Computed values

When TiBa2O4 (C2/m) (temperature: 200) is calculated with r2SCAN, the lattice thermal conductivity in its best direction at 200 K by the Boltzmann equation in r2SCAN is 2.28 W/(m K), the lattice thermal conductivity in its worst direction at 200 K by the Boltzmann equation in r2SCAN is 1.63 W/(m K), the ratio of the best direction's lattice thermal conductivity to the worst's at 200 K by the Boltzmann equation in r2SCAN is 1.40 and the mean lattice thermal conductivity with one isotope of each element at 200 K by the Boltzmann equation in r2SCAN is 1.88 W/(m K).